Calculated properties

## Ba2Ca2Sb2Se [I4/mmm]
HSE results
cell volume (Z = 2): 520.7 Å³

## orthorhombic Al3PAs2 [Imm2]
PBEsol+D3(BJ) results
cell volume (12 atoms): 261.8 Å³
volume per atom: 21.82 Å³

## tetragonal LaZnGe3 [I-4m2]
BEEF-vdW results
cell volume: 219.8 Å³
number of formula units Z: 2
volume per atom: 21.98 Å³

## tetragonal La2Pt2Pd2P3 [I-4m2]
GGA-PBEsol results
cell volume: 330.4 Å³
number of formula units Z: 2

## tetragonal MgZrAl2 [P4/mmm]
r²SCAN results
cell volume (4 atoms): 73.20 Å³
volume per atom: 18.30 Å³

## monoclinic MnFeGe2 [P2_1]
r²SCAN results
cell volume: 109.2 Å³
number of atoms in the cell: 8

## monoclinic Er2OBr3 [C2/m]
r2SCAN+rVV10 results
cell volume (24 atoms): 585.8 Å³

## monoclinic K4AuI2Cl [P2/m]
GGA-PBEsol results
cell volume (Z = 1): 303.8 Å³
volume per atom: 37.97 Å³